Calculated properties

compound; space group; theory; remark; result
PtPd2Ni5Si8; Pm, monoclinic; DFT-PBEsol; -; unit-cell volume (Z = 1) 206.9 Å³
CrNi3; I4/mmm; DFT-PBEsol; not the ground state; "unit-cell volume 84.20 Å³; number of atoms in the cell 8"
Ca3Pd2Ag3; P-62m, hexagonal; DFT-r2SCAN; -; "unit-cell volume 178.3 Å³; number of formula units Z 1"
LaAl2ScO6; P3m1, trigonal; WC; -; "unit-cell volume (10 atoms) 112.1 Å³; volume per atom 11.21 Å³"
Zn3As2; P-42_1m, tetragonal; DFT-r2SCAN; -; "unit-cell volume 193.7 Å³; number of formula units Z 2"
G-phase Sc6Ni7Al16; -; DFT-r2SCAN; -; unit-cell volume (Z = 4) 1743 Å³
Li2Sc3P3S; R3m, rhombohedral; DFT-r2SCAN; -; "unit-cell volume (hexagonal axes) 949.3 Å³; number of formula units Z 6"
TaMo2; Fd-3m, cubic; TPSS; -; unit-cell volume (24 atoms) 407.1 Å³